Calculated properties

a learned potential gives orthorhombic CuHo2Si3 (Fmmm, No. 69) (pair: Cu Si) a lowest energy to swap two atoms with a machine-learned force field (MLFF-optimized cells, not reoptimized by DFT) of 0.34 eV and an E(lowest other ordering) − E(crystal) from an ML potential (ML-relaxed cells without DFT relaxation, smallest cells only unless clearly negative in another) of 4 meV/atom.